{"compound": "InGaSbAs", "space_group": "P4/nmm", "method": "PBEsol", "volume of the unit cell [Å³]": 181.6, "number of formula units Z": 2, "volume per atom [Å³]": 22.70}
{"compound": "LiMgAs", "space_group": "F-43m", "method": "PBEsol", "volume of the unit cell [Å³]": 233.0, "number of atoms in the cell": 12}